Within HSE06, monoclinic C$_{7}$H$_{6}$N$_{4}$NiS$_{2}$ in P2$_{1}$/c, No. 14 is found to have a calculated smallest direct band-gap energy E$_{g}$,dir of 3.31 eV.
Within r2SCANh, Ir2S3 in Pbcn is found to have a calculated smallest direct band-gap energy E$_{g}$,dir of 1.76 eV.
Within HSE06, trigonal KGaPH in P3m1, No. 156 is found to have a calculated smallest direct band-gap energy E$_{g}$,dir of 2.84 eV.
Within HSE06, triclinic La$_{4}$CuZnRh$_{2}$O$_{12}$ in P$\bar{1}$, No. 2 is found to have a calculated smallest direct band-gap energy E$_{g}$,dir of 1.01 eV.